Calculated properties

* MgPd6Sb2 (C2/m): r2SCAN enthalpy of formation -0.49 eV per atom
* amorphous Se88P12: r2SCAN+rVV10 (remark: a learned potential made the glass) mass per unit volume 4.00 g/cm3
* SrCa3Au (Pm-3m): r2SCAN absorptive part of the interband relative permittivity at 3 eV 3.4, absorptive part of the interband relative permittivity at 5 eV 2.1
* Na2S4O6·2H2O(11-1) (C2): r2SCAN+rVV10 surface formation energy 0.33 J m-2
* La2ZnSb4 (P-4m2): r2SCAN+rVV10 absorptive part of the interband relative permittivity at 3 eV 16, absorptive part of the interband relative permittivity at 5 eV 8.8
* CoPt7 (Fm-3m): r2SCAN theoretical density 19.8 g/cm3
* Mg2IrH7 (R-3m): r2SCAN Pugh's ductility index (B/G) 1.93, P-wave velocity V_P 4.45 km s⁻¹, transverse elastic wave velocity v_t 2.47 km s⁻¹, mean sound speed 2.75 km s⁻¹, characteristic Debye temperature Θ 378 K, minimum lattice thermal conductivity 1.1 W/(m·K)
* PrRu2P2 (I4/mmm), (101) surface, ending in P over Ru: r2SCAN mean tensile surface stress (τ_11 + τ_22)/2 2.0 N/m
* InTaO4 (P4/m): a learned potential, on slabs that it relaxed and DFT didn't weighted surface energy ⟨γ⟩ from the Wulff construction (slabs optimised with an ML potential, not with DFT) 0.70 J m-2, surface area share of the dominant form in the equilibrium morphology (slabs relaxed by ML potential, not DFT) 59 %, flatness of the Wulff construction from slabs optimized with a machine-learned interatomic potential and not with DFT 1, elongation of the equilibrium crystal shape from slabs relaxed with a machine-learned potential rather than DFT 1.77, Wulff shape sphericity (MLIP-relaxed slabs, no DFT relaxation) 0.86
* Mg2AgF5 (Cmcm): LDA mean atomic volume 12.1 Å³ per atom
* Hf2TiNiPd3As4 (Pm): r2SCAN magnitude of the Ni quadrupole coupling constant 13.9 MHz, highest Ni NQR frequency 6.97 MHz
* Cs3Bi7O9Te3 (P63): r2SCAN compression modulus 19 GPa